First-principles data

When PON in P3_2, #145 is calculated with r²SCAN, the Vzz(P) is -7.08 ×10²¹ V/m², the EFG asymmetry parameter η at the P site is 0.84, the Vzz(O) is 14.8 ×10²¹ V/m², the EFG asymmetry parameter η at the O site is 0.26, the O quadrupolar coupling constant CQ (absolute value) is 9.16 MHz and the highest O NQR frequency is 2.71 MHz.
We ran r²SCAN on Au3PtCa2Ge4 in P-4m2, #115 and found that its Vzz(Ca) is 0.48 ×10²¹ V/m², its EFG asymmetry parameter η at the Ca site is 0.71, its Ca quadrupolar coupling constant CQ (absolute value) is 0.478 MHz and its highest Ca NQR frequency is 0.097 MHz.
We ran r²SCAN+U on Rb2CuCl4·2H2O in P4_2/mnm, #136 and found that its Vzz(H) is 3.42 ×10²¹ V/m², its EFG asymmetry parameter η at the H site is 0.15, its H quadrupolar coupling constant CQ (absolute value) is 0.236 MHz and its highest H NQR frequency is 0.186 MHz.
We ran r²SCAN on CuIrTi6 in I4/mmm, #139 and found that its Vzz(Cu) is -3.71 ×10²¹ V/m², its EFG asymmetry parameter η at the Cu site is 0.00, its Cu quadrupolar coupling constant CQ (absolute value) is 19.7 MHz and its highest Cu NQR frequency is 9.87 MHz.
When In4YLa in F-43m, #216 is calculated with r²SCAN, the Vzz(La) is 0.00 ×10²¹ V/m², the Vzz(Y) is 0.00 ×10²¹ V/m², the Vzz(In) is 8.56 ×10²¹ V/m², the EFG asymmetry parameter η at the In site is 0.00, the In quadrupolar coupling constant CQ (absolute value) is 160 MHz and the highest In NQR frequency is 26.6 MHz.
When Au4Ag8Ge in Pm, #6 is calculated with r²SCAN, the Vzz(Ge) is -5.57 ×10²¹ V/m², the EFG asymmetry parameter η at the Ge site is 0.36, the Ge quadrupolar coupling constant CQ (absolute value) is 26.4 MHz and the highest Ge NQR frequency is 4.35 MHz.
We ran r²SCAN on Mg3Mo2O11Se in P-1, #2 and found that its Vzz(Se) is -36.3 ×10²¹ V/m² and its EFG asymmetry parameter η at the Se site is 0.24.
We ran r²SCAN+rVV10 on Pa2Se4Cl in Ima2, #46 and found that its Vzz(Cl) is -8.16 ×10²¹ V/m², its EFG asymmetry parameter η at the Cl site is 0.12, its Cl quadrupolar coupling constant CQ (absolute value) is 16.1 MHz and its highest Cl NQR frequency is 8.08 MHz.
We ran r²SCAN on Cu2Pt8Sb in C2/m, #12 and found that its Vzz(Cu) is -0.94 ×10²¹ V/m², its EFG asymmetry parameter η at the Cu site is 0.97, its Cu quadrupolar coupling constant CQ (absolute value) is 5.02 MHz, its highest Cu NQR frequency is 2.87 MHz, its Vzz(Sb) is -7.42 ×10²¹ V/m² and its EFG asymmetry parameter η at the Sb site is 0.51.
When PdCo in Cmmm, #65 is calculated with r²SCAN, the Vzz(Co) is 2.31 ×10²¹ V/m², the EFG asymmetry parameter η at the Co site is 0.26, the Co quadrupolar coupling constant CQ (absolute value) is 23.5 MHz, the highest Co NQR frequency is 5.00 MHz, the Vzz(Pd) is 1.79 ×10²¹ V/m² and the EFG asymmetry parameter η at the Pd site is 0.99.
When Bi3InAu4Ba2 in P-4m2, #115 is calculated with r²SCAN+rVV10, the Vzz(Ba) is -2.06 ×10²¹ V/m², the EFG asymmetry parameter η at the Ba site is 0.35, the Ba quadrupolar coupling constant CQ (absolute value) is 11.7 MHz, the highest Ba NQR frequency is 5.99 MHz, the Vzz(In) is -7.59 ×10²¹ V/m² and the EFG asymmetry parameter η at the In site is 0.00.
We ran r²SCAN+U on Tl-2234 (Cu4Ca3Ba2Tl2O12) and found that its Vzz(Tl) is -73.2 ×10²¹ V/m², its EFG asymmetry parameter η at the Tl site is 0.00, its Vzz(Ba) is -0.97 ×10²¹ V/m², its EFG asymmetry parameter η at the Ba site is 0.00, its Ba quadrupolar coupling constant CQ (absolute value) is 5.54 MHz and its highest Ba NQR frequency is 2.77 MHz.
We ran r²SCAN+U on CrZn2O4 in Imma, #74 and found that its Vzz(Cr) is -6.22 ×10²¹ V/m², its EFG asymmetry parameter η at the Cr site is 0.94, its Cr quadrupolar coupling constant CQ (absolute value) is 22.6 MHz and its highest Cr NQR frequency is 12.8 MHz.
When Ag3AsS3 in R3c is calculated with r²SCAN, the Vzz(Ag) is -15.3 ×10²¹ V/m², the EFG asymmetry parameter η at the Ag site is 0.66, the Vzz(As) is -17.1 ×10²¹ V/m², the EFG asymmetry parameter η at the As site is 0.00, the As quadrupolar coupling constant CQ (absolute value) is 128 MHz and the highest As NQR frequency is 64.2 MHz.
When TiBa2Se5 in P2_1/c, #14 is calculated with r²SCAN+rVV10, the Vzz(Ti) is 3.38 ×10²¹ V/m², the EFG asymmetry parameter η at the Ti site is 0.60, the Ti quadrupolar coupling constant CQ (absolute value) is 20.2 MHz and the highest Ti NQR frequency is 4.17 MHz.
When Ag6SiO8S in I4_1/amd, #141 is calculated with r²SCAN, the Vzz(Si) is 0.21 ×10²¹ V/m², the EFG asymmetry parameter η at the Si site is 0.00, the Vzz(S) is 0.184 ×10²¹ V/m², the EFG asymmetry parameter η at the S site is 0.00, the S quadrupolar coupling constant CQ (absolute value) is 0.308 MHz and the highest S NQR frequency is 0.154 MHz.